DFT results

Task: estimate the MACE-MPA-0 (machine-learned potential) result for monoclinic Fe₃Pt₆Mn₂Ni (space group C2/m) (remark: not the ground state).
Answer: unit-cell volume (Z = 2) 341.1 Å³

Task: estimate the PET-MAD (a learned potential that was trained on r²SCAN), at its own relaxed structure and not DFT's result for Heusler Pd₂ZrAl.
Answer: cell volume (16 atoms) 265.1 Å³

Task: estimate the r²SCAN result for tetragonal LaCu₃Si (space group P4mm).
Answer: cell volume V 86.04 Å³, number of atoms in the cell 5 and volume per atom 17.21 Å³

Task: estimate the GGA-PBEsol result for Er2B3C2 (space group Cmmm).
Answer: unit cell volume (14 atoms) 161.9 Å³

Q: What does optB88-vdW give for HfSe4 (space group P4/mcc)?
A: The cell volume (Z = 2) is 252.0 Å³.

Task: estimate the GGA-PBEsol result for hexagonal LaCu₂ (space group P6/mmm).
Answer: unit-cell volume 59.41 Å³ and number of atoms in the cell 3

Q: What does GGA-PBEsol give for monoclinic Nb₄Ru₅Co (space group C2/m)?
A: The unit cell volume (Z = 2) is 295.3 Å³.

Q: What does r²SCAN+rVV10 give for cubic MnF₃ (manganese(III) fluoride) (space group Pm3̄m)?
A: The unit cell volume is 55.56 Å³ and the number of formula units Z is 1.

Q: What does r²SCAN+rVV10 give for rhombohedral SrZrP₂ (space group R3̄m)?
A: The cell volume V (hexagonal axes) is 274.7 Å³ and the number of atoms in the cell is 12.

Task: estimate the GGA-PBEsol result for rhombohedral CaAg₂Ge (space group R3̄m).
Answer: conventional cell volume (hexagonal axes, 12 atoms) 252.0 Å³

Q: What does r²SCAN give for monoclinic SrTeO₄ (strontium tellurate) (space group P2/c)?
A: The unit-cell volume is 175.3 Å³, the number of atoms in the cell is 12 and the volume per atom is 14.61 Å³.

Q: What does vdW-DF2 give for orthorhombic Si₃N (space group Cmmm) (remark: doubtful: it relaxed to a cell whose proportions differ from the given one's by over 8%)?
A: The cell volume (16 atoms) is 518.0 Å³.